* KTlBr2 (#123): DFT (r2SCAN) volume of the unit cell 147.0 Å³, number of atoms in the cell 4
* HfZrIr2W2 (Imm2): HSE12s volume of the unit cell 207.3 Å³, number of formula units Z 2
* CsMgPo3 (#63): r2SCAN+rVV10 volume of the unit cell (Z = 4) 802.2 Å³, volume per atom 40.11 Å³
* Au4Hg2Cd3 (I4/mmm): DFT (r2SCAN) volume of the unit cell 355.0 Å³, number of atoms in the cell 18
* InGa3N4 (P-43m): GFN1-xTB (tight binding) volume of the unit cell (8 atoms) 110.5 Å³, volume per atom 13.81 Å³
* Hf2TiNbN4 (R-3m): DFT (r2SCAN) volume of the unit cell (hexagonal axes) 261.8 Å³, number of atoms in the cell 24
* CsCl-type ScAu: PET-OMATPES (a learned potential that was trained on r2SCAN), at its own relaxed structure and not DFT's volume of the unit cell 38.96 Å³, number of atoms in the cell 2, volume per atom 19.48 Å³
* calcium iridate (CaIrO3) (#14): DFT (r2SCAN) volume of the unit cell 237.6 Å³, number of formula units Z 4
* SrSiN2 (#14): r2SCAN+rVV10 volume of the unit cell (Z = 4) 218.1 Å³, volume per atom 13.63 Å³
* Lu2SiS (#166): BEEF-vdW volume of the unit cell (hexagonal axes) 263.7 Å³, number of formula units Z 3, volume per atom 21.97 Å³
* Hf2Sn2Se3S5 (#8): PBE+D3(BJ) volume of the unit cell 562.2 Å³, number of formula units Z 2
* SnPbF2Br2 (#6): rVV10 volume of the unit cell (6 atoms) 159.4 Å³, volume per atom 26.57 Å³
* hcp ruthenium metal (#194): DFT (PBEsol) volume of the unit cell (2 atoms) 26.61 Å³
* HfV2In4 (#139): PET-OMat-S (machine-learned potential) volume of the unit cell 278.1 Å³, number of formula units Z 2, volume per atom 19.87 Å³
* ZnAl3 (#221): DFT (r2SCAN) volume of the unit cell 62.72 Å³, number of formula units Z 1
* SnGe8Si (#8): PBEsol+D3(BJ) volume of the unit cell 464.1 Å³, number of formula units Z 2, volume per atom 23.20 Å³
* PbZnSeTe (P2/m): DFT (PBEsol) volume of the unit cell 203.6 Å³, number of formula units Z 2
* SrMgVN3 (#14): DFT (r2SCAN) volume of the unit cell 342.5 Å³, number of formula units Z 4
* Ti6Al2P (#189): DFT (PBEsol) volume of the unit cell 142.7 Å³, number of formula units Z 1
* alpha-tungsten silicide: DFT (LDA) volume of the unit cell (6 atoms) 78.83 Å³, volume per atom 13.14 Å³
* BaPdS2O (Cmcm): MACE-MPA-0 (machine-learned potential) volume of the unit cell (20 atoms) 416.7 Å³, volume per atom 20.84 Å³
* K2BaW2O8 (#166): WC volume of the unit cell (hexagonal axes) 657.5 Å³, number of formula units Z 3
* LiNiO6I (#149): DFT (r2SCAN) volume of the unit cell (9 atoms) 96.99 Å³
* MgCdSi2Sb4 (#82): PET-MAD-S 1.6 (machine-learned potential) volume of the unit cell (16 atoms) 482.3 Å³